At the r²SCAN level, Pt3Cu3Al2 (space group Pmmm) shows an elastic constant C11 of 294 GPa, an elastic constant C12 of 150 GPa, an elastic constant C13 of 167 GPa, an elastic constant C22 of 286 GPa, an elastic constant C23 of 161 GPa and an elastic constant C33 of 253 GPa.